Ca$_{2}$MgBi$_{2}$ [Cmc2$_{1}$], n-type conduction / r2SCAN with spin–orbit coupling (remark: The undoped crystal's own electrons and holes change the coefficient by 10 μV/K or more up to 10¹⁸ per cm³ at 300 K, up to 10¹⁹ at 600 K and up to 10¹⁹ at 900 K, and the second set's often at heavier doping and lower temperature too. Those values hang on the gap, and on giving electrons and holes the same relaxation time. r2SCAN usually makes a gap too narrow. HSE06 gives these bands a gap of 0.20 eV) / highest power factor normalised by the relaxation time at 300 K 4.1 ×10¹⁰ W/(m K² s) / highest power factor normalised by the relaxation time at 600 K 11 ×10¹⁰ W/(m K² s) / highest power factor normalised by the relaxation time at 900 K 18 ×10¹⁰ W/(m K² s)
BaSb$_{2}$B$_{4}$O$_{12}$ [C2/c], n-type conduction / HSE06 with spin–orbit coupling / highest power factor normalised by the relaxation time at 300 K 3.3 ×10¹⁰ W/(m K² s) / highest power factor normalised by the relaxation time at 600 K 9.6 ×10¹⁰ W/(m K² s) / highest power factor normalised by the relaxation time at 900 K 15 ×10¹⁰ W/(m K² s)
tetragonal SrTiO$_{3}$, n-type conduction / r2SCAN with spin–orbit coupling / highest power factor normalised by the relaxation time at 300 K 27 ×10¹⁰ W/(m K² s) / highest power factor normalised by the relaxation time at 600 K 70 ×10¹⁰ W/(m K² s) / highest power factor normalised by the relaxation time at 900 K 110 ×10¹⁰ W/(m K² s)
baddeleyite-type TaON, holes in the valence band / r2SCAN with spin–orbit coupling / highest power factor normalised by the relaxation time at 300 K 25 ×10¹⁰ W/(m K² s) / highest power factor normalised by the relaxation time at 600 K 58 ×10¹⁰ W/(m K² s) / highest power factor normalised by the relaxation time at 900 K 74 ×10¹⁰ W/(m K² s)
K2NaTlF6 [Fm-3m], holes / HSE06 with spin–orbit coupling (remark: The holes are so heavy that they may hop rather than move in bands, which the calculation assumes) / highest power factor normalised by the relaxation time at 300 K 15 ×10¹⁰ W/(m K² s) / highest power factor normalised by the relaxation time at 600 K 19 ×10¹⁰ W/(m K² s) / highest power factor normalised by the relaxation time at 900 K 21 ×10¹⁰ W/(m K² s)
AsSe$_{2}$ [C2], n-type conduction / HSE06 with spin–orbit coupling / highest power factor normalised by the relaxation time at 300 K 11 ×10¹⁰ W/(m K² s) / highest power factor normalised by the relaxation time at 600 K 29 ×10¹⁰ W/(m K² s) / highest power factor normalised by the relaxation time at 900 K 42 ×10¹⁰ W/(m K² s)
Sr$_{3}$In$_{2}$P$_{4}$ [Pnnm], n-type conduction / HSE06 with spin–orbit coupling / highest power factor normalised by the relaxation time at 300 K 7.6 ×10¹⁰ W/(m K² s) / highest power factor normalised by the relaxation time at 600 K 19 ×10¹⁰ W/(m K² s) / highest power factor normalised by the relaxation time at 900 K 28 ×10¹⁰ W/(m K² s)
HgCdSeS [R3m], holes in the valence band / HSE06 with spin–orbit coupling / maximum power factor per unit relaxation time (PF/τ) for Seebeck magnitudes ≥ 100 μV/K at 300 K 4.7 ×10¹⁰ W/(m K² s)
RbLaS₂ [R-3m, no. 166], hole transport / r2SCAN with spin–orbit coupling / highest power factor normalised by the relaxation time at 300 K 21 ×10¹⁰ W/(m K² s) / highest power factor normalised by the relaxation time at 600 K 39 ×10¹⁰ W/(m K² s) / highest power factor normalised by the relaxation time at 900 K 47 ×10¹⁰ W/(m K² s)
BiRuTe [P21/c], electrons / HSE06 with spin–orbit coupling / highest power factor normalised by the relaxation time at 300 K 18 ×10¹⁰ W/(m K² s) / highest power factor normalised by the relaxation time at 600 K 41 ×10¹⁰ W/(m K² s) / highest power factor normalised by the relaxation time at 900 K 59 ×10¹⁰ W/(m K² s)
wurtzite-stannite Cu$_{2}$HgSiSe$_{4}$, n-type conduction / HSE06 with spin–orbit coupling / highest power factor normalised by the relaxation time at 300 K 1.4 ×10¹⁰ W/(m K² s) / highest power factor normalised by the relaxation time at 600 K 3.7 ×10¹⁰ W/(m K² s) / highest power factor normalised by the relaxation time at 900 K 8.8 ×10¹⁰ W/(m K² s)
calcio-olivine (Ca$_{2}$SiO$_{4}$), holes in the valence band / HSE06 with spin–orbit coupling / highest power factor normalised by the relaxation time at 300 K 10 ×10¹⁰ W/(m K² s) / highest power factor normalised by the relaxation time at 600 K 15 ×10¹⁰ W/(m K² s) / highest power factor normalised by the relaxation time at 900 K 17 ×10¹⁰ W/(m K² s)